Simulation summary

With r²SCAN with HSE06 band edges, we obtain for the ScNiGa₂/F-terminated diamond(100) metal-semiconductor junction (remark: this method failed its lab check) a p-type Schottky barrier of 4.61 eV.